First-principles data

Task: estimate the r²SCAN result for Ti5Ta2Nb2 (P-1).
Answer: logarithmic volume derivative of the magnetic moment 9.96 and bulk modulus 133 GPa

Task: estimate the r²SCAN result for tetragonal Sc₄Mg₃Al (No. 123).
Answer: logarithmic volume derivative of the magnetic moment 0.83 and bulk modulus 57.0 GPa

Task: estimate the r²SCAN result for tetragonal YRhSb₂ (No. 129).
Answer: logarithmic volume derivative of the magnetic moment 2.75 and bulk modulus 80.4 GPa

Task: estimate the r²SCAN+rVV10 result for rhombohedral CrZr₃Se₈ (No. 166).
Answer: logarithmic volume derivative of the magnetic moment 0.23 and bulk modulus 30.2 GPa